First-principles data

r2SCAN predicts that Ba3Sr/ZrO2 (remark: a learned potential made the glass; this method failed a lab check: effective work function on HfO₂) has a gate electrode EWF of 3.568 eV.

MS-B86bl predicts that In3GaSe4 (R3m) has an electron band mass of 0.12 mₑ.

r2SCAN predicts that MoCrC (P21/c) has an absolute value of eQV_zz/h at the chromium nucleus of 9.76 MHz, a position of the highest-frequency peak in the chromium NQR spectrum of 5.41 MHz, a Vzz(C) of -0.50 ×10²¹ V/m² and an electric field gradient asymmetry η at the carbon nucleus of 0.80.

r2SCAN predicts that SrRh2P4 (I4/mmm) has an interband part of Im ε(ω) at a photon energy of 3 eV of 8.0 and an interband part of Im ε(ω) at a photon energy of 5 eV of 8.1.

r2SCAN gives YAlSn (#63) a Vzz(Sn) of 10.7 ×10²¹ V/m² and an electric field gradient asymmetry η at the tin nucleus of 0.06.

r2SCAN+U gives RbMnHP3O10 (#5) an electron band mass of 1.10 mₑ.

r2SCAN+rVV10 predicts that C13H9NO6 (#2) has an average volume of carbon atoms by Bader partitioning of 9.1 Å3, an average volume of hydrogen atoms by Bader partitioning of 5.5 Å3, an average volume of oxygen atoms by Bader partitioning of 16.2 Å3 and an average volume of nitrogen atoms by Bader partitioning of 7.2 Å3.

r2SCAN+rVV10 predicts that K2MoO2S2 (#15) has an electron band mass of 1.40 mₑ.

r2SCAN gives Y2Al2Sn (#127) an average Bader charge of Y of 1.46 e, an average Bader charge of Al of -0.78 e and an average Bader charge of Sn of -1.37 e.

r2SCAN+rVV10 predicts that Y3N2 (#166) (remark: the magnetic order is undecided) has a highest magnetic moment on any atom of 0.10 Bohr magnetons, a Js of 0.02 T, a magnitude of the spin polarisation of the Fermi-level density of states of 8 % and an energy of the lowest non-ferromagnetic order relative to the ferromagnetic state of 2 meV per magnetic atom.

r2SCAN+rVV10 predicts that GaNbO4 (#82) has a closest Ga–O contact distance of 1.82 Å and a closest Nb–O contact distance of 1.84 Å.

r2SCAN with spin–orbit coupling predicts that valence-band holes in PtAu2F6 (#14) (remark: The undoped crystal's own electrons and holes change the coefficient by 10 μV/K or more up to 10¹⁹ per cm³ at 600 K and up to 10²⁰ at 900 K, and the second set's often at heavier doping and lower temperature too. Those values hang on the gap, and on giving electrons and holes the same relaxation time. r2SCAN usually makes a gap too narrow. HSE06 gives these bands a gap of 1.52 eV) has a thermoelectric power (TEP) at 900 K with doping of 1e+18 per cubic centimetre of 56 uV/K, a thermoelectric power (TEP) at 900 K with doping of 1e+19 per cubic centimetre of 164 uV/K, a thermoelectric power (TEP) at 900 K with doping of 1e+20 per cubic centimetre of 381 uV/K and a thermoelectric power (TEP) at 900 K with doping of 1e+21 per cubic centimetre of 214 uV/K.

r2SCAN predicts that EuMgNiH4 (#198) has an energy above hull (E_hull) of 0.0 meV/atom, a cohesive energy (E_coh) of 3.04 eV atom⁻¹ and a density of 5.09 g/cm3.

r2SCAN gives amorphous Co74Al5Si7B14 (remark: a learned potential made the glass) an isochoric specific heat capacity from harmonic phonons at 100 K of 0.229 J/(g K), an isochoric specific heat capacity from harmonic phonons at 150 K of 0.327 J/(g K), an isochoric specific heat capacity from harmonic phonons at 200 K of 0.386 J/(g K), an isochoric specific heat capacity from harmonic phonons at 250 K of 0.423 J/(g K), an isochoric specific heat capacity from harmonic phonons at 300 K of 0.446 J/(g K) and an isochoric specific heat capacity from harmonic phonons at 400 K of 0.474 J/(g K).

r2SCAN predicts that RhPt2Ge4 (#12) has a computed Eg (with SOC) of 0.00 eV.

HSE06 gives the (001) surface of tetragonal CsPb2Cl5 (I4/mcm) (ending in half a plane of Cs over 2 Cl, from the bulk band edges) an E_vac − E_CBM of 1.14 eV.